DFT results

Task: estimate the r2SCAN shifted to the HSE06 gap with spin–orbit coupling result for CsRb3Cd2Pb2 (Pm).
Answer: refractive index at 589 nm at 51° to the c axis 3.51, refractive index at 589 nm for light polarized along b 3.21 and refractive index at 589 nm in a direction 35° from the a axis 2.33

Task: estimate the r²SCAN result for ScHf7Zr2 (Cmmm, #65).
Answer: ε2^inter(3 eV) 15 and ε2^inter(5 eV) 7.3